First-principles data

Task: estimate the r2SCAN+rVV10 with HSE06 band edges result for a tellurium vacancy in defect chalcopyrite CdAl2Te4 (in the growth that favours it most).
Answer: formation energy with Fermi level at valence band top (charge +2) 0.46 eV, formation energy with Fermi level at valence band top (charge 0) 1.94 eV, formation energy with Fermi level at valence band top (charge -1) 3.44 eV and formation energy with Fermi level at valence band top (charge -2) 5.33 eV

Q: What does r2SCAN+rVV10 with HSE06 band edges give for a sulfur vacancy in monoclinic Ba3S4I2 (No. 15) (site 8f at 0.2 0.29 0.4, in equilibrium with the phases into which the crystal would decompose) (remark: further charges may be stable)?
A: The formation energy with Fermi level at valence band top (charge 0) is 0.92 eV.

Q: What does r2SCAN with HSE06 band edges give for Cl on O's site in ZrGeO4 (I41/a) (in the growth that favours it most)?
A: The formation energy with Fermi level at valence band top (charge -1) is 8.96 eV.

Task: estimate the r2SCAN with HSE06 band edges result for antimony-site tellurium in tetragonal Ti2Pd2AlSb (No. 122) (in the growth that favours it most) (remark: further charges may be stable).
Answer: formation energy with Fermi level at valence band top (charge +1) 0.21 eV and formation energy with Fermi level at valence band top (charge 0) 1.06 eV

Q: What does r2SCAN with HSE06 band edges give for copper-site promethium in tetragonal BaCuSeF (No. 129) (in the growth that favours it most)?
A: The formation energy with Fermi level at valence band top (charge -4) is 15.45 eV.

Task: estimate the r2SCAN with HSE06 band edges result for interstitial Sr in Sr3W2O9 (C2/c) (in the growth that favours it most) (remark: further charges may be stable).
Answer: formation energy with Fermi level at valence band top (charge +2) 0.18 eV, formation energy with Fermi level at valence band top (charge +1) 3.79 eV and formation energy with Fermi level at valence band top (charge 0) 7.55 eV

Q: What does r2SCAN with HSE06 band edges give for barium-site potassium in monoclinic BaAs2O6 (No. 15) (in the growth that favours it most) (remark: further charges may be stable)?
A: The formation energy with Fermi level at valence band top (charge 0) is 1.46 eV and the formation energy with Fermi level at valence band top (charge -1) is 2.85 eV.

Task: estimate the r2SCAN+rVV10 with HSE06 band edges result for interstitial H in AsP (C2/m) (in the growth that favours it most).
Answer: formation energy with Fermi level at valence band top (charge -1) 1.54 eV

Q: What does r2SCAN with HSE06 band edges give for interstitial In in Sc4In2O9 (P-3c1) (in the growth that favours it most) (remark: further charges may be stable)?
A: The formation energy with Fermi level at valence band top (charge +3) is -5.44 eV and the formation energy with Fermi level at valence band top (charge +1) is 2.33 eV.

Q: What does r2SCAN+rVV10 with HSE06 band edges give for As on Te's site in Cs2Te2 (Pbam) (in the growth that favours it most)?
A: The formation energy with Fermi level at valence band top (charge +1) is 0.74 eV, the formation energy with Fermi level at valence band top (charge 0) is 0.84 eV and the formation energy with Fermi level at valence band top (charge -1) is 1.77 eV.

Q: What does r2SCAN with HSE06 band edges give for a tellurium vacancy in trigonal BaGeTeO6 (No. 149) (in the growth that favours it most) (remark: further charges may be stable)?
A: The formation energy with Fermi level at valence band top (charge +3) is 3.50 eV, the formation energy with Fermi level at valence band top (charge +2) is 4.41 eV, the formation energy with Fermi level at valence band top (charge +1) is 6.55 eV, the formation energy with Fermi level at valence band top (charge 0) is 8.91 eV, the formation energy with Fermi level at valence band top (charge -1) is 11.53 eV and the formation energy with Fermi level at valence band top (charge -2) is 14.97 eV.

Task: estimate the r2SCAN+rVV10 with HSE06 band edges result for cadmium-site dysprosium in monoclinic Cu2CdGeTe3S (No. 8) (in the growth that favours it most).
Answer: formation energy with Fermi level at valence band top (charge +1) 1.62 eV, formation energy with Fermi level at valence band top (charge 0) 2.35 eV and formation energy with Fermi level at valence band top (charge -1) 3.47 eV

Task: estimate the r2SCAN with HSE06 band edges result for interstitial hydrogen in monoclinic Ca4GeN4 (No. 14) (in the growth that favours it most).
Answer: formation energy with Fermi level at valence band top (charge +1) -0.98 eV, formation energy with Fermi level at valence band top (charge 0) 1.19 eV and formation energy with Fermi level at valence band top (charge -1) 2.37 eV

Task: estimate the r2SCAN+rVV10 with HSE06 band edges result for tellurium-site chromium in beta-thallium tellurite (in the growth that favours it most).
Answer: formation energy with Fermi level at valence band top (charge +2) -1.43 eV, formation energy with Fermi level at valence band top (charge 0) 1.70 eV, formation energy with Fermi level at valence band top (charge -1) 3.76 eV and formation energy with Fermi level at valence band top (charge -2) 6.26 eV

Q: What does r2SCAN with HSE06 band edges give for an aluminum-on-silicon antisite in low carnegieite (NaAlSiO4) (site 4a at 0.22 0.05 0.37, in the growth that favours it most)?
A: The formation energy with Fermi level at valence band top (charge +1) is 2.47 eV, the formation energy with Fermi level at valence band top (charge 0) is 2.25 eV and the formation energy with Fermi level at valence band top (charge -1) is 4.04 eV.

Q: What does r2SCAN with HSE06 band edges give for Mg on Er's site in Er2Ge2O7 (P41212) (in the growth that favours it most)?
A: The formation energy with Fermi level at valence band top (charge +1) is 1.42 eV, the formation energy with Fermi level at valence band top (charge 0) is 1.99 eV and the formation energy with Fermi level at valence band top (charge -1) is 3.66 eV.

Task: estimate the r2SCAN with HSE06 band edges result for a zinc-on-tin antisite in tetragonal zinc orthostannate (Zn2SnO4) (No. 91) (in the growth that favours it most) (remark: further charges may be stable).
Answer: formation energy with Fermi level at valence band top (charge -1) 4.23 eV and formation energy with Fermi level at valence band top (charge -2) 6.18 eV

Q: What does r2SCAN with HSE06 band edges give for zinc-site iron in ecandrewsite (zinc metatitanate) (in the growth that favours it most) (remark: further charges may be stable)?
A: The formation energy with Fermi level at valence band top (charge -2) is 9.21 eV.

Task: estimate the r2SCAN with HSE06 band edges result for an oxygen vacancy in alpha-aluminium oxide (in the growth that favours it most).
Answer: formation energy with Fermi level at valence band top (charge +2) -5.72 eV, formation energy with Fermi level at valence band top (charge +1) -2.24 eV, formation energy with Fermi level at valence band top (charge 0) 1.95 eV, formation energy with Fermi level at valence band top (charge -1) 9.96 eV, formation energy with Fermi level at valence band top (charge -2) 18.08 eV and formation energy with Fermi level at valence band top (charge -3) 26.46 eV

Q: What does r2SCAN+rVV10 with HSE06 band edges give for N on S's site in Hf2TeS6 (C2/m) (site 4i at 0.17 0 0.58, in the growth that favours it most) (remark: further charges may be stable)?
A: The formation energy with Fermi level at valence band top (charge +1) is 3.07 eV and the formation energy with Fermi level at valence band top (charge -1) is 2.52 eV.

Q: What does r2SCAN with HSE06 band edges give for selenium-site iodine in ullmannite-type BiIrSe (in the growth that favours it most) (remark: further charges may be stable)?
A: The formation energy with Fermi level at valence band top (charge +1) is 0.95 eV and the formation energy with Fermi level at valence band top (charge 0) is 2.12 eV.

Q: What does r2SCAN with HSE06 band edges give for a copper-on-zinc antisite in tetragonal copper zinc tin sulfide (Cu2ZnSnS4) (No. 121) (in the growth that favours it most) (remark: further charges may be stable)?
A: The formation energy with Fermi level at valence band top (charge -1) is 0.77 eV.

Q: What does r2SCAN+rVV10 with HSE06 band edges give for Ni on Mg's site in MgCdTe2 (Pmn21) (in the growth that favours it most)?
A: The formation energy with Fermi level at valence band top (charge +2) is 1.41 eV, the formation energy with Fermi level at valence band top (charge +1) is 0.78 eV, the formation energy with Fermi level at valence band top (charge 0) is 0.93 eV, the formation energy with Fermi level at valence band top (charge -1) is 2.45 eV and the formation energy with Fermi level at valence band top (charge -2) is 5.20 eV.

Task: estimate the r2SCAN+rVV10 with HSE06 band edges result for a sulfur-on-aluminum antisite in rhombohedral magnesium thioaluminate (MgAl2S4) (No. 166) (in the growth that favours it most).
Answer: formation energy with Fermi level at valence band top (charge 0) 1.45 eV, formation energy with Fermi level at valence band top (charge -1) 2.60 eV, formation energy with Fermi level at valence band top (charge -2) 4.73 eV and formation energy with Fermi level at valence band top (charge -3) 6.87 eV